ordered Sn0.5Si0.5Se2 (Fmm2); MACE-MPA-0 (machine-learned potential); unit cell volume (48 atoms): 1626 Å³
NbCd3 (Pm-3m); r²SCAN; cell volume V (Z = 1): 77.94 Å³
Sm2Ge2O7 (Pnma); r²SCAN; cell volume (Z = 4): 631.4 Å³; volume per atom: 14.35 Å³
Ag2ZnSiO4 (I-42m); MACE-MPA-0 (machine-learned potential); volume of the conventional unit cell: 216.6 Å³; number of formula units Z: 2